DFT results

| formula | space group | method | mean atomic volume [Å³ per atom] |
|---|---|---|---|
| BaCuScS3 | Cmcm | r2SCAN meta-GGA | 21.4 |